We ran r2SCAN+U+rVV10 on monoclinic Mn5CrO12 (C2/m, #12) (temperature: 600 K) and found that its cubic forces at classical thermal displacements percent of harmonic is 18 and its four phonon percent of heat carrying phonons scattering is 9.
When orthorhombic MgBeO2 (Pna2_1, #33) (temperature: 600 K) is calculated with r2SCAN meta-GGA, the cubic forces at classical thermal displacements percent of harmonic is 20, the four phonon percent of heat carrying phonons scattering is 8 and the tunnelling percent of conductivity is 9.
We ran r2SCAN meta-GGA on rhombohedral Ba3ZnO4 (R-3c, #167) (temperature: 300 K) and found that its cubic forces at classical thermal displacements percent of harmonic is 22, its four phonon percent of heat carrying phonons scattering is 10 and its tunnelling percent of conductivity is 22.
We ran r2SCAN meta-GGA on hexagonal Ti5Ge3 (P6_3/mcm, #193) (temperature: 300 K) and found that its cubic forces at classical thermal displacements percent of harmonic is 13, its four phonon percent of heat carrying phonons scattering is 6 and its tunnelling percent of conductivity is 2.
We ran r2SCAN meta-GGA on VS (P63/mmc) (at 600 K) and found that its cubic forces at classical thermal displacements percent of harmonic is 23, its four phonon percent of heat carrying phonons scattering is 13 and its tunnelling percent of conductivity is 2.
When tetragonal Li2GaAlSe4 (I-4, #82) (temperature: 300 K) is calculated with r2SCAN meta-GGA, the cubic forces at classical thermal displacements percent of harmonic is 20, the four phonon percent of heat carrying phonons scattering is 12 and the tunnelling percent of conductivity is 1.
When orthorhombic MgCdTe2 (Amm2, #38) (temperature: 300 K) is calculated with r2SCAN+rVV10, the cubic forces at classical thermal displacements percent of harmonic is 23, the four phonon percent of heat carrying phonons scattering is 20 and the tunnelling percent of conductivity is 2.
When tetragonal CoZrSbO6 (P4_2nm, #102) (temperature: 300 K) is calculated with r2SCAN+U, the cubic forces at classical thermal displacements percent of harmonic is 14, the four phonon percent of heat carrying phonons scattering is 5 and the tunnelling percent of conductivity is 8.